Simulation summary

According to r²SCAN+rVV10, C2H8Br2CdN4S2 in Pnma has a unit-cell volume of 1002 Å³, a number of atoms in the cell of 76 and a volume per atom of 13.19 Å³.